First-principles data

When ZnTlAsO₄ [P2₁, monoclinic] is calculated with r²SCAN, the mean Bader charge on thallium atoms is 0.83 e, the mean Bader charge on zinc atoms is 1.37 e, the mean Bader charge on arsenic atoms is 2.81 e and the mean Bader charge on oxygen atoms is -1.25 e. We ran r²SCAN on TlCdAlF6 [Imma] and found that its mean Bader charge on thallium atoms is 0.92 e, its mean Bader charge on cadmium atoms is 1.52 e, its mean Bader charge on aluminum atoms is 2.64 e and its mean Bader charge on fluorine atoms is -0.85 e. When Pt₂Pb₄Sb₂O₁₃ [Imm2, orthorhombic] is calculated with r²SCAN, the mean Bader charge on lead atoms is 1.38 e, the mean Bader charge on platinum atoms is 1.68 e, the mean Bader charge on antimony atoms is 3.05 e and the mean Bader charge on oxygen atoms is -1.15 e. We ran r2SCAN+rVV10 on C2H10Li2N2O8S2 [C2/c] and found that its mean Bader charge on lithium atoms is 0.90 e, its mean Bader charge on carbon atoms is 0.29 e, its mean Bader charge on oxygen atoms is -1.45 e, its mean Bader charge on nitrogen atoms is -1.15 e, its mean Bader charge on hydrogen atoms is 0.34 e and its mean Bader charge on sulfur atoms is 4.07 e. When MgLaSi [I4/mmm, tetragonal] is calculated with r²SCAN, the mean Bader charge on lanthanum atoms is 1.30 e, the mean Bader charge on magnesium atoms is 1.17 e and the mean Bader charge on silicon atoms is -2.38 e. We ran r²SCAN on Pt4SeS3 [P-4m2] and found that its mean Bader charge on platinum atoms is 0.25 e, its mean Bader charge on selenium atoms is -0.06 e and its mean Bader charge on sulfur atoms is -0.31 e. We ran r²SCAN on Al₂RhRu [P4/mmm, tetragonal] and found that its mean Bader charge on ruthenium atoms is -2.16 e, its mean Bader charge on rhodium atoms is -2.00 e and its mean Bader charge on aluminum atoms is 2.08 e. When Sn₃Ca₂Sr₅N₂ [Cmmm, orthorhombic] is calculated with r²SCAN, the mean Bader charge on strontium atoms is 1.33 e, the mean Bader charge on calcium atoms is 1.33 e, the mean Bader charge on tin atoms is -1.76 e and the mean Bader charge on nitrogen atoms is -2.02 e.